Simulation summary

[r2SCAN+rVV10] Cs2AgVTeS3 [Cc]: unit cell volume (Z = 4) = 1028 Å³
[r2SCAN] ZrNi4Cd [F-43m]: unit cell volume (Z = 4) = 319.0 Å³
[PBEsol] K2AsOF5 [I4mm]: unit cell volume = 282.2 Å³, number of formula units Z = 2
[r2SCAN+SOC] WZrTiN3 [P-6]: unit cell volume (6 atoms) = 63.86 Å³
[PET-OMAD-S+D3(BJ) (machine-learned potential)] 2H-WSSe [P63mc]: unit cell volume (6 atoms) = 105.6 Å³, volume per atom = 17.61 Å³
[r2SCAN+U] Ti2FeLiO6 [R3]: unit cell volume (hexagonal axes) = 301.8 Å³, number of atoms in the cell = 30
[r2SCAN] Ir7CrMg8F48 [R-3]: unit cell volume (hexagonal axes, 192 atoms) = 2381 Å³
[r2SCAN] Mg4ZrAg [P4/mmm]: unit cell volume (Z = 1) = 124.1 Å³
[r2SCAN+rVV10] Y3SbSe6 [Cmc2_1]: unit cell volume = 1073 Å³, number of formula units Z = 4
[r2SCAN] Co5Ta [Pmmn]: unit cell volume = 141.4 Å³, number of atoms in the cell = 12, volume per atom = 11.78 Å³
[r2SCAN] VLi3H6 [R-3]: unit cell volume (hexagonal axes) = 545.4 Å³, number of formula units Z = 6, volume per atom = 9.090 Å³
[r2SCAN] ordered UGa0.5Al1.5 [R-3m]: unit cell volume (hexagonal axes) = 345.2 Å³, number of atoms in the cell = 18
[rSCAN] chalcopyrite InAgSe2 [I-42d]: unit cell volume = 448.2 Å³, number of atoms in the cell = 16
[PBE+U] GdFe5Ge7 [Imm2]: unit cell volume (Z = 2) = 383.5 Å³
[PBE] hexagonal NiSrO3 [P6_3/mmc]: unit cell volume (10 atoms) = 122.9 Å³
[PET-OMat-S (machine-learned potential)] Cu2Ni3Pt [P-3m1]: unit cell volume (12 atoms) = 143.6 Å³